{"formula": "PbSi2", "sg": "P3m1, No. 156", "case": "on the lattice of SnSi2", "xc": "LDA", "N(E) within ~0.4 eV of E_F [states/eV per atom]": 0.122}
{"formula": "ZrRh5P", "sg": "P4/mmm, No. 123", "xc": "PBEsol", "N(E) within ~0.4 eV of E_F [states/eV per atom]": 0.721}
{"formula": "Ti8Ru3Ag", "sg": "P4/mmm, No. 123", "xc": "LDA", "N(E) within ~0.4 eV of E_F [states/eV per atom]": 0.935}
{"formula": "Mg2LaZnHg", "sg": "Cmcm, No. 63", "xc": "PBEsol", "N(E) within ~0.4 eV of E_F [states/eV per atom]": 0.749, "maximum zone-centre phonon frequency ω_max of the modelled cell [cm⁻¹]": 265.7}
{"formula": "HgP2", "sg": "P-3m1", "case": "neutral P vacancy, 27-atom cell", "xc": "LDA", "N(E) within ~0.4 eV of E_F [states/eV per atom]": 0.211}
{"formula": "In2TaAlB8", "sg": "P6/mmm, No. 191", "xc": "AM05", "N(E) within ~0.4 eV of E_F [states/eV per atom]": 0.271}
{"formula": "Sc6CuAuIn4", "sg": "I4/mmm, No. 139", "case": "+1.5% biaxial strain in the (001) plane", "xc": "PBEsol", "N(E) within ~0.4 eV of E_F [states/eV per atom]": 0.809, "strain energy [meV per atom]": 1.915, "average in-plane stress (σ_xx + σ_yy)/2 (tensile > 0) [GPa]": 0.867}
{"formula": "Mg2ScPd9", "sg": "R-3m, No. 166", "case": "at 16 GPa", "xc": "AM05", "N(E) within ~0.4 eV of E_F [states/eV per atom]": 0.594}
{"formula": "Sr2Rh4BiSb3", "sg": "C222, No. 21", "case": "neutral strontium-site vacancy (VSr), 30-atom cell", "xc": "HISS", "N(E) within ~0.4 eV of E_F [states/eV per atom]": 0.522}